NbS3 (P21/m) by r2SCAN+rVV10 => cell volume V 302.2 Å³, number of formula units Z 4
trigonal CsPbGaCl6 (P312) by MACE-MPA-0+D3(BJ) (machine-learned potential) => cell volume V 315.3 Å³, number of atoms in the cell 9
monoclinic Ga4AsPSb2 (Pm) by DFT (PBE) => cell volume V 207.3 Å³, number of formula units Z 1
hexagonal CrB2 (P6_3/mmc) by DFT (r2SCAN) => cell volume V (12 atoms) 92.86 Å³, volume per atom 7.738 Å³
Zr2Ag (I4/mmm) by r2SCAN+rVV10 => cell volume V 126.3 Å³, number of atoms in the cell 6, volume per atom 21.05 Å³
tetragonal YSc2Pd3 (P4/mmm) by DFT-LDA => cell volume V 107.2 Å³, number of atoms in the cell 6
trigonal Mg3Sb2 (P-3m1) by PBE+D3 => cell volume V 129.0 Å³, number of atoms in the cell 5, volume per atom 25.80 Å³
tetragonal TaNbRu2 (P4/mmm) by MACE-MPA-0 (machine-learned potential) => cell volume V 64.91 Å³, number of atoms in the cell 4, volume per atom 16.23 Å³
monoclinic InRuO4 (P2/c) by DFT (r2SCAN) => cell volume V (12 atoms) 139.7 Å³
cristobalite-type AlPO4 (I-4) by DFT-LDA => cell volume V 181.0 Å³, number of formula units Z 2, volume per atom 15.08 Å³
LaScSi2O7 (C2) by SCAN => cell volume V 279.5 Å³, number of atoms in the cell 22
monoclinic AgHgGaSe3 (Cc) by r2SCAN+rVV10 => cell volume V (Z = 4) 624.0 Å³, volume per atom 26.00 Å³
monoclinic CaSe2 (C2/m) by DFT (PBEsol) => cell volume V (Z = 2) 172.2 Å³
CaZn3Se4 (Amm2) by MACE-MPA-0 (machine-learned potential) => cell volume V 446.4 Å³, number of formula units Z 2
cubic Pr4Te3Se (Pm-3m) by r2SCAN+rVV10 => cell volume V 251.0 Å³, number of atoms in the cell 8
orthorhombic Sc4CS3 (Cmmm) by DFT (r2SCAN) => cell volume V 264.4 Å³, number of atoms in the cell 16, volume per atom 16.52 Å³